Simulation summary

potassium dawsonite (KAl(CO3)(OH)2); r²SCAN; size of the Al NMR quadrupolar coupling C_Q 4.05 MHz; highest-frequency Al NQR line 1.15 MHz; principal EFG component V_zz at the H site 3.73 ×10²¹ V/m²; asymmetry parameter of the electric field gradient at H 0.04; size of the H NMR quadrupolar coupling C_Q 0.258 MHz; highest-frequency H NQR line 0.196 MHz